SrPb2S3 (Immm) (keeping the Ba2SrS3 lattice) was studied in DD-PBE0, where its computed bandgap energy equals 2.26 eV.
Th2PuS3 (C2/m) was studied in DFT-HSE06, where its computed bandgap energy equals 0.00 eV.
InZnAsSe (R3m) (biaxially strained by -0.5% in the (0001) plane) was studied in DFT-HSE06, where its computed bandgap energy equals 0.97 eV.
Experimentally, unstrained TeO2 (α, P41212) has an optical gap of 3.75 eV. Within HSE12s+SOC, alpha-TeO2 (P41212) (+1.2% uniaxial strain along [100]) is found to have a computed bandgap energy of 4.17 eV.